formula & space group & theory & result \\
\hline
Pb3Mg2S3Se2 & R3m & LDA & volume of the conventional unit cell (hexagonal axes) 686.9 Å³; number of atoms in the cell 30 \\
Zn3SeTe2 & C222 & PET-OMat-S (machine-learned potential) & volume of the conventional unit cell (12 atoms) 297.2 Å³ \\
Lu2ReRu3Al2 & Pn-3m & r2SCAN & volume of the conventional unit cell (16 atoms) 253.4 Å³ \\
1T-platinum disulfide & - & r2SCAN & volume of the conventional unit cell 61.23 Å³; number of formula units Z 1 \\